First-principles data

r²SCAN predicts that LiLuPb [P63mc] has a density of 9.57 g/cm³, an energy above competing phases of 6 meV/atom, a cohesive energy of 3.47 eV/atom and a states at Fermi level of 0.18 per eV per atom.